{"formula": "Ca₄Ta₂O₉", "sg": "P3̄c1", "case": "conduction-band electrons", "xc": "r2SCAN + SOC", "remark": "The electrons are so heavy that they may hop rather than move in bands, which the calculation assumes", "absolute Seebeck coefficient S(T = 300 K) at doping level N = 1e+18 cm⁻³ [uV/K]": -764, "absolute Seebeck coefficient S(T = 300 K) at doping level N = 1e+19 cm⁻³ [uV/K]": -566, "absolute Seebeck coefficient S(T = 300 K) at doping level N = 1e+20 cm⁻³ [uV/K]": -369, "absolute Seebeck coefficient S(T = 300 K) at doping level N = 1e+21 cm⁻³ [uV/K]": -178}
{"formula": "rhombohedral bismuth(III) iodide", "case": "hole carriers", "xc": "HSE06 + SOC", "absolute Seebeck coefficient S(T = 300 K) at doping level N = 1e+18 cm⁻³ [uV/K]": 671, "absolute Seebeck coefficient S(T = 300 K) at doping level N = 1e+19 cm⁻³ [uV/K]": 473, "absolute Seebeck coefficient S(T = 300 K) at doping level N = 1e+20 cm⁻³ [uV/K]": 275, "absolute Seebeck coefficient S(T = 300 K) at doping level N = 1e+21 cm⁻³ [uV/K]": 83}
{"formula": "Zn₄TeSe₂S", "sg": "I4̄2m", "case": "hole carriers", "xc": "HSE06 + SOC", "absolute Seebeck coefficient S(T = 300 K) at doping level N = 1e+18 cm⁻³ [uV/K]": 453, "absolute Seebeck coefficient S(T = 300 K) at doping level N = 1e+19 cm⁻³ [uV/K]": 269, "absolute Seebeck coefficient S(T = 300 K) at doping level N = 1e+20 cm⁻³ [uV/K]": 133, "absolute Seebeck coefficient S(T = 300 K) at doping level N = 1e+21 cm⁻³ [uV/K]": 45}
{"formula": "K2Ni3S4", "sg": "Fddd", "case": "electrons", "xc": "r2SCAN + SOC", "remark": "The undoped crystal's own electrons and holes change the coefficient by 10 μV/K or more up to 10¹⁹ per cm³ at 900 K, and the second set's often at heavier doping and lower temperature too. Those values hang on the gap, and on giving electrons and holes the same relaxation time. r2SCAN usually makes a gap too narrow. HSE06 gives these bands a gap of 2.20 eV", "absolute Seebeck coefficient S(T = 300 K) at doping level N = 1e+18 cm⁻³ [uV/K]": -679, "absolute Seebeck coefficient S(T = 300 K) at doping level N = 1e+19 cm⁻³ [uV/K]": -481, "absolute Seebeck coefficient S(T = 300 K) at doping level N = 1e+20 cm⁻³ [uV/K]": -286, "absolute Seebeck coefficient S(T = 300 K) at doping level N = 1e+21 cm⁻³ [uV/K]": -102}
{"formula": "CuTaO₃", "sg": "R3̄", "case": "hole carriers", "xc": "HSE06 + SOC", "remark": "The holes are so heavy that they may hop rather than move in bands, which the calculation assumes", "absolute Seebeck coefficient S(T = 300 K) at doping level N = 1e+18 cm⁻³ [uV/K]": 849, "absolute Seebeck coefficient S(T = 300 K) at doping level N = 1e+19 cm⁻³ [uV/K]": 651, "absolute Seebeck coefficient S(T = 300 K) at doping level N = 1e+20 cm⁻³ [uV/K]": 452, "absolute Seebeck coefficient S(T = 300 K) at doping level N = 1e+21 cm⁻³ [uV/K]": 253}
{"formula": "Zn₂SnS₄", "sg": "I4̄2m", "case": "conduction-band electrons", "xc": "HSE06 + SOC", "absolute Seebeck coefficient S(T = 300 K) at doping level N = 1e+18 cm⁻³ [uV/K]": -331, "absolute Seebeck coefficient S(T = 300 K) at doping level N = 1e+19 cm⁻³ [uV/K]": -151, "absolute Seebeck coefficient S(T = 300 K) at doping level N = 1e+20 cm⁻³ [uV/K]": -43}
{"formula": "Sr₃Ti₂O₅F₄", "sg": "I4/mmm", "case": "hole carriers", "xc": "r2SCAN + SOC", "absolute Seebeck coefficient S(T = 300 K) at doping level N = 1e+18 cm⁻³ [uV/K]": 596, "absolute Seebeck coefficient S(T = 300 K) at doping level N = 1e+19 cm⁻³ [uV/K]": 399, "absolute Seebeck coefficient S(T = 300 K) at doping level N = 1e+20 cm⁻³ [uV/K]": 208, "absolute Seebeck coefficient S(T = 300 K) at doping level N = 1e+21 cm⁻³ [uV/K]": 53}
{"formula": "TaPtS₅", "sg": "Cmcm", "case": "hole carriers", "xc": "HSE06 + SOC", "absolute Seebeck coefficient S(T = 300 K) at doping level N = 1e+18 cm⁻³ [uV/K]": 1, "absolute Seebeck coefficient S(T = 300 K) at doping level N = 1e+19 cm⁻³ [uV/K]": 1, "absolute Seebeck coefficient S(T = 300 K) at doping level N = 1e+20 cm⁻³ [uV/K]": 3}
{"formula": "ZrRhBi", "sg": "F-43m", "case": "holes", "xc": "HSE06 + SOC", "absolute Seebeck coefficient S(T = 300 K) at doping level N = 1e+18 cm⁻³ [uV/K]": 493, "absolute Seebeck coefficient S(T = 300 K) at doping level N = 1e+19 cm⁻³ [uV/K]": 298, "absolute Seebeck coefficient S(T = 300 K) at doping level N = 1e+20 cm⁻³ [uV/K]": 128, "absolute Seebeck coefficient S(T = 300 K) at doping level N = 1e+21 cm⁻³ [uV/K]": 36}
{"formula": "SrVO₂(PO₄)", "sg": "P2₁/c", "case": "conduction-band electrons", "xc": "r2SCAN + SOC", "remark": "The electrons are so heavy that they may hop rather than move in bands, which the calculation assumes", "absolute Seebeck coefficient S(T = 300 K) at doping level N = 1e+18 cm⁻³ [uV/K]": -726, "absolute Seebeck coefficient S(T = 300 K) at doping level N = 1e+19 cm⁻³ [uV/K]": -527, "absolute Seebeck coefficient S(T = 300 K) at doping level N = 1e+20 cm⁻³ [uV/K]": -329, "absolute Seebeck coefficient S(T = 300 K) at doping level N = 1e+21 cm⁻³ [uV/K]": -136}
{"formula": "LiH₃As₂O₇", "sg": "C2/m", "case": "conduction-band electrons", "xc": "HSE06 + SOC", "absolute Seebeck coefficient S(T = 300 K) at doping level N = 1e+18 cm⁻³ [uV/K]": -414, "absolute Seebeck coefficient S(T = 300 K) at doping level N = 1e+19 cm⁻³ [uV/K]": -222, "absolute Seebeck coefficient S(T = 300 K) at doping level N = 1e+20 cm⁻³ [uV/K]": -74}
{"formula": "PbZrO3", "sg": "Cm", "case": "holes", "xc": "HSE06 + SOC", "absolute Seebeck coefficient S(T = 300 K) at doping level N = 1e+18 cm⁻³ [uV/K]": 471, "absolute Seebeck coefficient S(T = 300 K) at doping level N = 1e+19 cm⁻³ [uV/K]": 279, "absolute Seebeck coefficient S(T = 300 K) at doping level N = 1e+20 cm⁻³ [uV/K]": 134, "absolute Seebeck coefficient S(T = 300 K) at doping level N = 1e+21 cm⁻³ [uV/K]": 55}
{"formula": "vanadia", "sg": "C2/m", "case": "hole carriers", "xc": "r2SCAN + SOC", "absolute Seebeck coefficient S(T = 300 K) at doping level N = 1e+18 cm⁻³ [uV/K]": 740, "absolute Seebeck coefficient S(T = 300 K) at doping level N = 1e+19 cm⁻³ [uV/K]": 542, "absolute Seebeck coefficient S(T = 300 K) at doping level N = 1e+20 cm⁻³ [uV/K]": 345, "absolute Seebeck coefficient S(T = 300 K) at doping level N = 1e+21 cm⁻³ [uV/K]": 162}
{"formula": "BaGaSnH", "sg": "P3m1", "case": "conduction-band electrons", "xc": "r2SCAN + SOC", "remark": "The undoped crystal's own electrons and holes change the coefficient by 10 μV/K or more up to 10¹⁸ per cm³ at 900 K, and the second set's often at heavier doping and lower temperature too. Those values hang on the gap, and on giving electrons and holes the same relaxation time. r2SCAN usually makes a gap too narrow. HSE06 gives these bands a gap of 0.69 eV", "absolute Seebeck coefficient S(T = 300 K) at doping level N = 1e+18 cm⁻³ [uV/K]": -170, "absolute Seebeck coefficient S(T = 300 K) at doping level N = 1e+19 cm⁻³ [uV/K]": -104, "absolute Seebeck coefficient S(T = 300 K) at doping level N = 1e+20 cm⁻³ [uV/K]": -108, "absolute Seebeck coefficient S(T = 300 K) at doping level N = 1e+21 cm⁻³ [uV/K]": -32}
{"formula": "SbSBr", "sg": "Pnma", "case": "electrons", "xc": "HSE06 + SOC", "absolute Seebeck coefficient S(T = 300 K) at doping level N = 1e+18 cm⁻³ [uV/K]": -558, "absolute Seebeck coefficient S(T = 300 K) at doping level N = 1e+19 cm⁻³ [uV/K]": -361, "absolute Seebeck coefficient S(T = 300 K) at doping level N = 1e+20 cm⁻³ [uV/K]": -171, "absolute Seebeck coefficient S(T = 300 K) at doping level N = 1e+21 cm⁻³ [uV/K]": -24}
{"formula": "portlandite hydrated lime", "case": "conduction-band electrons", "xc": "HSE06 + SOC", "absolute Seebeck coefficient S(T = 300 K) at doping level N = 1e+18 cm⁻³ [uV/K]": -402, "absolute Seebeck coefficient S(T = 300 K) at doping level N = 1e+19 cm⁻³ [uV/K]": -212, "absolute Seebeck coefficient S(T = 300 K) at doping level N = 1e+20 cm⁻³ [uV/K]": -68}
{"formula": "Sb2TeSe2", "sg": "R3m", "case": "holes", "xc": "r2SCAN + SOC", "remark": "The undoped crystal's own electrons and holes change the coefficient by 10 μV/K or more up to 10¹⁹ per cm³ at 600 K and up to 10²⁰ at 900 K, and the second set's often at heavier doping and lower temperature too. Those values hang on the gap, and on giving electrons and holes the same relaxation time. r2SCAN usually makes a gap too narrow. HSE06 gives these bands a gap of 0.32 eV", "absolute Seebeck coefficient S(T = 300 K) at doping level N = 1e+18 cm⁻³ [uV/K]": 363, "absolute Seebeck coefficient S(T = 300 K) at doping level N = 1e+19 cm⁻³ [uV/K]": 218, "absolute Seebeck coefficient S(T = 300 K) at doping level N = 1e+20 cm⁻³ [uV/K]": 152, "absolute Seebeck coefficient S(T = 300 K) at doping level N = 1e+21 cm⁻³ [uV/K]": 40}
{"formula": "K3(B12H12)I", "sg": "R-3m", "case": "holes", "xc": "HSE06 + SOC", "absolute Seebeck coefficient S(T = 300 K) at doping level N = 1e+18 cm⁻³ [uV/K]": 705, "absolute Seebeck coefficient S(T = 300 K) at doping level N = 1e+19 cm⁻³ [uV/K]": 507, "absolute Seebeck coefficient S(T = 300 K) at doping level N = 1e+20 cm⁻³ [uV/K]": 309, "absolute Seebeck coefficient S(T = 300 K) at doping level N = 1e+21 cm⁻³ [uV/K]": 109}
{"formula": "paraelectric lithium metaniobate", "case": "hole carriers", "xc": "HSE06 + SOC", "absolute Seebeck coefficient S(T = 300 K) at doping level N = 1e+18 cm⁻³ [uV/K]": 733, "absolute Seebeck coefficient S(T = 300 K) at doping level N = 1e+19 cm⁻³ [uV/K]": 535, "absolute Seebeck coefficient S(T = 300 K) at doping level N = 1e+20 cm⁻³ [uV/K]": 338, "absolute Seebeck coefficient S(T = 300 K) at doping level N = 1e+21 cm⁻³ [uV/K]": 156}
{"formula": "SbS₂", "sg": "C2/m", "case": "conduction-band electrons", "xc": "HSE06 + SOC", "absolute Seebeck coefficient S(T = 300 K) at doping level N = 1e+18 cm⁻³ [uV/K]": -457, "absolute Seebeck coefficient S(T = 300 K) at doping level N = 1e+19 cm⁻³ [uV/K]": -268, "absolute Seebeck coefficient S(T = 300 K) at doping level N = 1e+20 cm⁻³ [uV/K]": -125, "absolute Seebeck coefficient S(T = 300 K) at doping level N = 1e+21 cm⁻³ [uV/K]": -47}
{"formula": "strontium zirconium oxide", "sg": "Cmcm", "case": "conduction-band electrons", "xc": "HSE06 + SOC", "absolute Seebeck coefficient S(T = 300 K) at doping level N = 1e+18 cm⁻³ [uV/K]": -466, "absolute Seebeck coefficient S(T = 300 K) at doping level N = 1e+19 cm⁻³ [uV/K]": -272, "absolute Seebeck coefficient S(T = 300 K) at doping level N = 1e+20 cm⁻³ [uV/K]": -108, "absolute Seebeck coefficient S(T = 300 K) at doping level N = 1e+21 cm⁻³ [uV/K]": -49}
{"formula": "GeF₃", "sg": "Fm3̄m", "case": "hole carriers", "xc": "HSE06 + SOC", "absolute Seebeck coefficient S(T = 300 K) at doping level N = 1e+18 cm⁻³ [uV/K]": 709, "absolute Seebeck coefficient S(T = 300 K) at doping level N = 1e+19 cm⁻³ [uV/K]": 510, "absolute Seebeck coefficient S(T = 300 K) at doping level N = 1e+20 cm⁻³ [uV/K]": 312, "absolute Seebeck coefficient S(T = 300 K) at doping level N = 1e+21 cm⁻³ [uV/K]": 116}
{"formula": "Ag5AsSe4", "sg": "P1", "case": "electrons", "xc": "r2SCAN + SOC", "remark": "The undoped crystal's own electrons and holes change the coefficient by 10 μV/K or more up to 10¹⁸ per cm³ at 900 K, and the second set's often at heavier doping and lower temperature too. Those values hang on the gap, and on giving electrons and holes the same relaxation time. r2SCAN usually makes a gap too narrow. HSE06 gives these bands a gap of 1.52 eV", "absolute Seebeck coefficient S(T = 300 K) at doping level N = 1e+18 cm⁻³ [uV/K]": -456, "absolute Seebeck coefficient S(T = 300 K) at doping level N = 1e+19 cm⁻³ [uV/K]": -263, "absolute Seebeck coefficient S(T = 300 K) at doping level N = 1e+20 cm⁻³ [uV/K]": -105, "absolute Seebeck coefficient S(T = 300 K) at doping level N = 1e+21 cm⁻³ [uV/K]": -53}
{"formula": "BiAsS₃", "sg": "Pnma", "case": "hole carriers", "xc": "r2SCAN + SOC", "remark": "The undoped crystal's own electrons and holes change the coefficient by 10 μV/K or more up to 10¹⁹ per cm³ at 900 K, and the second set's often at heavier doping and lower temperature too. Those values hang on the gap, and on giving electrons and holes the same relaxation time. r2SCAN usually makes a gap too narrow. HSE06 gives these bands a gap of 1.29 eV", "absolute Seebeck coefficient S(T = 300 K) at doping level N = 1e+18 cm⁻³ [uV/K]": 612, "absolute Seebeck coefficient S(T = 300 K) at doping level N = 1e+19 cm⁻³ [uV/K]": 416, "absolute Seebeck coefficient S(T = 300 K) at doping level N = 1e+20 cm⁻³ [uV/K]": 233, "absolute Seebeck coefficient S(T = 300 K) at doping level N = 1e+21 cm⁻³ [uV/K]": 76}
{"formula": "SrMgGe", "sg": "Pnma", "case": "hole carriers", "xc": "HSE06 + SOC", "absolute Seebeck coefficient S(T = 300 K) at doping level N = 1e+18 cm⁻³ [uV/K]": 424, "absolute Seebeck coefficient S(T = 300 K) at doping level N = 1e+19 cm⁻³ [uV/K]": 236, "absolute Seebeck coefficient S(T = 300 K) at doping level N = 1e+20 cm⁻³ [uV/K]": 92, "absolute Seebeck coefficient S(T = 300 K) at doping level N = 1e+21 cm⁻³ [uV/K]": 35}
{"formula": "Ba2GaGeN", "sg": "P21/m", "case": "holes", "xc": "r2SCAN + SOC", "remark": "The undoped crystal's own electrons and holes change the coefficient by 10 μV/K or more up to 10¹⁹ per cm³ at 300 K, up to 10²⁰ at 600 K and up to 10²⁰ at 900 K, and the second set's often at heavier doping and lower temperature too. Those values hang on the gap, and on giving electrons and holes the same relaxation time. r2SCAN usually makes a gap too narrow. HSE06 gives these bands a gap of 0.37 eV", "absolute Seebeck coefficient S(T = 300 K) at doping level N = 1e+18 cm⁻³ [uV/K]": 176, "absolute Seebeck coefficient S(T = 300 K) at doping level N = 1e+19 cm⁻³ [uV/K]": 265, "absolute Seebeck coefficient S(T = 300 K) at doping level N = 1e+20 cm⁻³ [uV/K]": 108, "absolute Seebeck coefficient S(T = 300 K) at doping level N = 1e+21 cm⁻³ [uV/K]": 26}
{"formula": "Ba₂TiSe₄", "sg": "P2₁/m", "case": "hole carriers", "xc": "HSE06 + SOC", "absolute Seebeck coefficient S(T = 300 K) at doping level N = 1e+18 cm⁻³ [uV/K]": 622, "absolute Seebeck coefficient S(T = 300 K) at doping level N = 1e+19 cm⁻³ [uV/K]": 424, "absolute Seebeck coefficient S(T = 300 K) at doping level N = 1e+20 cm⁻³ [uV/K]": 232, "absolute Seebeck coefficient S(T = 300 K) at doping level N = 1e+21 cm⁻³ [uV/K]": 58}
{"formula": "palladium dinitrate", "sg": "P2₁/c", "case": "hole carriers", "xc": "HSE06 + SOC", "absolute Seebeck coefficient S(T = 300 K) at doping level N = 1e+18 cm⁻³ [uV/K]": 731, "absolute Seebeck coefficient S(T = 300 K) at doping level N = 1e+19 cm⁻³ [uV/K]": 533, "absolute Seebeck coefficient S(T = 300 K) at doping level N = 1e+20 cm⁻³ [uV/K]": 335, "absolute Seebeck coefficient S(T = 300 K) at doping level N = 1e+21 cm⁻³ [uV/K]": 142}
{"formula": "Zr3O3N2", "sg": "Cm", "case": "electrons", "xc": "HSE06 + SOC", "absolute Seebeck coefficient S(T = 300 K) at doping level N = 1e+18 cm⁻³ [uV/K]": -570, "absolute Seebeck coefficient S(T = 300 K) at doping level N = 1e+19 cm⁻³ [uV/K]": -373, "absolute Seebeck coefficient S(T = 300 K) at doping level N = 1e+20 cm⁻³ [uV/K]": -180, "absolute Seebeck coefficient S(T = 300 K) at doping level N = 1e+21 cm⁻³ [uV/K]": -62}
{"formula": "Ba5PtSe4", "sg": "I4/mmm", "case": "electrons", "xc": "r2SCAN + SOC", "absolute Seebeck coefficient S(T = 300 K) at doping level N = 1e+18 cm⁻³ [uV/K]": -469, "absolute Seebeck coefficient S(T = 300 K) at doping level N = 1e+19 cm⁻³ [uV/K]": -271, "absolute Seebeck coefficient S(T = 300 K) at doping level N = 1e+20 cm⁻³ [uV/K]": -84}
{"formula": "BaP₄Te₂", "sg": "Pnma", "case": "hole carriers", "xc": "HSE06 + SOC", "absolute Seebeck coefficient S(T = 300 K) at doping level N = 1e+18 cm⁻³ [uV/K]": 583, "absolute Seebeck coefficient S(T = 300 K) at doping level N = 1e+19 cm⁻³ [uV/K]": 386, "absolute Seebeck coefficient S(T = 300 K) at doping level N = 1e+20 cm⁻³ [uV/K]": 193, "absolute Seebeck coefficient S(T = 300 K) at doping level N = 1e+21 cm⁻³ [uV/K]": 36}
{"formula": "aluminium oxide", "sg": "C2/m", "case": "conduction-band electrons", "xc": "HSE06 + SOC", "absolute Seebeck coefficient S(T = 300 K) at doping level N = 1e+18 cm⁻³ [uV/K]": -374, "absolute Seebeck coefficient S(T = 300 K) at doping level N = 1e+19 cm⁻³ [uV/K]": -186, "absolute Seebeck coefficient S(T = 300 K) at doping level N = 1e+20 cm⁻³ [uV/K]": -55}